DFT results

formula & space group & method & result \\
\hline
GeP & C2/m & r²SCAN+rVV10 & overall nucleus-to-nucleus thickness of the 2D sheet 4.90 Å; basal spacing of the crystal 6.60 Å; shortest interlayer contact 3.42 Å \\
CdAlBr₄ & P1̄ & r²SCAN+rVV10 & overall nucleus-to-nucleus thickness of the 2D sheet 6.20 Å; basal spacing of the crystal 9.49 Å; shortest interlayer contact 3.93 Å \\
ScNbS₄ & C2/m & r²SCAN+rVV10 & overall nucleus-to-nucleus thickness of the 2D sheet 2.87 Å; lattice strain on going from bulk to free-standing monolayer 0.0 %; basal spacing of the crystal 5.75 Å; shortest interlayer contact 3.51 Å \\
YFe & P63/mmc & r²SCAN+rVV10 & overall nucleus-to-nucleus thickness of the 2D sheet 3.69 Å; lattice strain on going from bulk to free-standing monolayer 1.2 %; basal spacing of the crystal 7.15 Å; shortest interlayer contact 3.95 Å \\
B₂S₂O₉ & C2 & r²SCAN+rVV10 & overall nucleus-to-nucleus thickness of the 2D sheet 7.13 Å; basal spacing of the crystal 8.42 Å; shortest interlayer contact 2.84 Å \\
GdBr₂Cl & C2/m & r²SCAN+rVV10 & overall nucleus-to-nucleus thickness of the 2D sheet 3.23 Å; basal spacing of the crystal 6.28 Å; shortest interlayer contact 3.87 Å \\
CaCdSbI & R3̄m & r²SCAN+rVV10 & overall nucleus-to-nucleus thickness of the 2D sheet 11.05 Å; lattice strain on going from bulk to free-standing monolayer 0.0 %; basal spacing of the crystal 14.44 Å; shortest interlayer contact 4.32 Å \\
TiTe & P4/nmm & r²SCAN+rVV10 & overall nucleus-to-nucleus thickness of the 2D sheet 4.11 Å; lattice strain on going from bulk to free-standing monolayer -0.2 %; basal spacing of the crystal 7.09 Å; shortest interlayer contact 3.95 Å \\
NaRhBr₄ & C2/m & r²SCAN+rVV10 & overall nucleus-to-nucleus thickness of the 2D sheet 2.97 Å; basal spacing of the crystal 5.76 Å; shortest interlayer contact 3.62 Å \\